First-principles data

When Cd2 Mg1 S3 in Imm2 is calculated with DFT (r2SCAN), the average electron effective mass is 0.22 mₑ. When At2 Eu2 Se1 in R$\bar{3}$m is calculated with r2SCAN+rVV10, the magnetic moment at the Eu site is 6.88 μB, the magnetic moment at the Se site is -0.07 μB and the magnetic moment at the At site is -0.04 μB. When V2CrMnSi in Cm is calculated with Boltzmann equation in r2SCAN (remark: without scattering by electrons or spins; metallic, and in good metals electrons carry most of the heat; the lattice part leaves out scattering by electrons, so may be too high), the lattice thermal conductivity anisotropy ratio κ$_{max}$/κ$_{min}$ at room temperature (BTE, r2SCAN) is 1.27, the minimum over directions of the lattice thermal conductivity κ$_{l}$ at room temperature from r2SCAN Boltzmann transport is 27.38 W/(m·K) and the average κ$_{L}$ (r2SCAN, 300 K) is 31.6 W/(m·K). We ran hybrid DFT (HSE06) on O$_\text{i}$ in M-terbium tantalate (remark: 4f levels left out) and found that its (+2/0) transition level above the valence band is 0.82 eV, its (+2/0) transition level below the conduction band is 4.88 eV, its (0/−2) transition level above the valence band is 2.83 eV and its (0/−2) transition level below the conduction band is 2.88 eV. When electrons in Sr2AlO3F in P4/nmm is calculated with HSE06 + spin-orbit coupling, the maximum power factor per unit relaxation time (PF/τ) for Seebeck magnitudes ≥ 100 μV/K at 600 K is 7.5 ×10¹⁰ W/(m K² s) and the maximum power factor per unit relaxation time (PF/τ) for Seebeck magnitudes ≥ 100 μV/K at 900 K is 15 ×10¹⁰ W/(m K² s). When V$_\text{P}$ in Li4 P2 Sr1 in R$\bar{3}$m (in the growth that favours it most) is calculated with r2SCAN with HSE06 band edges (remark: further charges may be stable), the defect formation energy ΔH$_{D}$,q (q = +3, E$_{F}$ = E$_{V}$) is -0.98 eV, the defect formation energy ΔH$_{D}$,q (q = +2, E$_{F}$ = E$_{V}$) is -1.22 eV, the defect formation energy ΔH$_{D}$,q (q = +1, E$_{F}$ = E$_{V}$) is -0.69 eV and the defect formation energy ΔH$_{D}$,q (q = 0, E$_{F}$ = E$_{V}$) is 0.93 eV. When V$_\text{O}$ in Mg6 O8 Sn1 in Fm$\bar{3}$m (site 24e at 0.24 0 0, in the growth that favours it most) is calculated with r2SCAN with HSE06 band edges (remark: further charges may be stable; The perfect crystal gains by a distortion that a defect or a carrier set off in another calculation, so it is probably unstable at 0 K, and these numbers are for the undistorted form), the defect formation energy ΔH$_{D}$,q (q = +2, E$_{F}$ = E$_{V}$) is -2.58 eV, the defect formation energy ΔH$_{D}$,q (q = +1, E$_{F}$ = E$_{V}$) is -0.40 eV and the defect formation energy ΔH$_{D}$,q (q = 0, E$_{F}$ = E$_{V}$) is 2.44 eV. We ran r2SCAN+rVV10 on SbF$_{5}$ (antimony pentafluoride) in I4/m and found that its elastic modulus c$_{16}$ is 1.7 GPa. We ran r2SCAN + spin-orbit coupling on electrons in SnGeO3 in P21/c and found that its S (900 K, doping 1e+18 cm⁻³) is -580 μV K⁻¹, its S (900 K, doping 1e+19 cm⁻³) is -382 μV K⁻¹, its S (900 K, doping 1e+20 cm⁻³) is -196 μV K⁻¹ and its S (900 K, doping 1e+21 cm⁻³) is -72 μV K⁻¹. When Al2 Ga1 Ti5 in I4/mmm is calculated with DFT (r2SCAN), the imaginary dielectric function ε$_{2}$ (interband only) at 0.5 eV is 63, the imaginary dielectric function ε$_{2}$ (interband only) at 0.75 eV is 54, the imaginary dielectric function ε$_{2}$ (interband only) at 1 eV is 51, the imaginary dielectric function ε$_{2}$ (interband only) at 1.25 eV is 31, the imaginary dielectric function ε$_{2}$ (interband only) at 1.5 eV is 27 and the imaginary dielectric function ε$_{2}$ (interband only) at 2 eV is 17. We ran rev-vdW-DF2 on Hf1 O8 Zr3 in Pmm2 (+1.5% shear strain between [100] and [010]) (remark: doubtful) and found that its hole effective mass (harmonic mean over directions) is 1.194 mₑ. We ran r2SCAN+rVV10 on Bi2 Cs1 Ga2 in I4/mmm and found that its DOS at the Fermi level is 0.13 per eV per atom. When D03 Cu$_{3}$Al is calculated with vdW-DF3-opt1, the average DOS within approximately ±0.4 eV of the Fermi level is 0.271 states/eV per atom. When Co$_{4}$(HPO$_{2}$Cl)(H$_{2}$PO$_{2}$)$_{3}$Cl$_{4}$·4H$_{2}$O in P1 is calculated with r2SCAN+U+rVV10, the theoretical electronic band gap is 3.7 eV. We ran DFT (r2SCAN) on Ag3Ni2O4 in P63/mmc and found that its DOS at the Fermi level is 0.43 per eV per atom. When As3 Ba3 Ga1 in Pnma is calculated with r2SCAN+rVV10, the convex hull distance ΔE$_{hull}$ is 0.0 meV per atom, the cohesion energy is 3.94 eV/atom and the ρ is 5.17 g cm⁻³. As measured, As3 Ba3 Ga1 (orthorhombic) has a density of 5.17 g/cm³ (200 K, calculated from X-ray cell).